First-principles data

Formula, Symmetry, Theory, Remark, Magnetic moment per formula unit [μB]
K3Sc(BO3)2, "Pnnm, No. 58", r2SCAN0, -, 0.00
Pt-Ni compound PtNi2, "Cmcm, No. 63", rev-vdW-DF2, -, 1.72
HgMnSeTe, P3m1, PBE0, another spin order may be lower, 5.00
magnesium iron fluoride MgFeF6, "R-3, No. 148", OFR2, another spin order may be lower, 4.0
Lu-Mn-Sn compound LuMn6Sn6, "P6/mmm, No. 191", r2SCAN, -, 0.00
B2 LuIr, -, AM05, -, 0.00
Hg4SeS3, "Pmn21, No. 31", r2SCAN, -, 0.00
Fe-Ni compound FeNi3, "Cmmm, No. 65", PBE, -, 4.6
scandium manganese nickel carbide Sc2MnNi20C6, "Fm-3m, No. 225", PBE, another spin order may be lower, 4.70
CrPtS4, P2/m, LAK, another spin order may be lower, 2.59
V-Au-Al compound V9Au2Al, "Pmmm, No. 47", PBE, -, 1.85
Co5Ge2Si3, "P4/mmm, No. 123", r2SCAN, another spin order may be lower, 3.90
cesium lutetium indium chloride Cs2LuInCl6, "R-3, No. 148", r2SCAN+rVV10, -, 0.00
MnNiSi, Pnma, r2SCAN+rVV10, -, 3.0
ZrTi4Co, C2/m, r2SCAN, -, 0.00
TiIrF5, C2/c, r2SCAN+U, -, 0.00